Simulation summary

crystal, symmetry, case, method, result
Tl₃Ce₅(101) slab, "I4/mcm, no. 140", "top layer Tl, then Ce", r²SCAN, workfunction 3.3 eV
FeCuLu₂O₅, "R3m, no. 160", -, r2SCANh, calculated bandgap 1.8 eV
Cu₂IrMg₄, "R-3m, no. 166", -, r²SCAN, dNN(Mg–Cu) 2.57 angstrom; dNN(Mg–Ir) 2.70 angstrom
In₂Ag₂TeSe₃, "C2, no. 5", neutral V(Ag), r2SCAN+rVV10 with the RPA's correction, RPA-corrected silver vacancy formation energy 0.81 eV
SrHfSb, I4/mmm, -, PBEsol+SOC, average DOS within approximately ±0.2 eV of the Fermi level 0.928 states/eV per atom
Sc₂S₃, "C2/m, no. 12", -, HSE06 + spin-orbit coupling, Seebeck coefficient S of the undoped material at 900 K -305 uV/K
Pu₂BiCs₃Te₆, "C2/m, no. 12", -, r2SCAN+rVV10, number of electrons in occupied 5f states per Pu atom 5.3; centre of gravity of the occupied Pu 5f states with respect to the top of the valence band -0.56 eV; number of electrons in occupied 5s states per Te atom 1.7; centre of gravity of the occupied Te 5s states with respect to the top of the valence band -10.17 eV; number of electrons in occupied 5p states per Te atom 4.7; centre of gravity of the occupied Te 5p states with respect to the top of the valence band -1.65 eV
Y3RhNi, P21/m, "(010) surface, 7.9 Å film", GGA-PBEsol, calculated bandgap 0.0 eV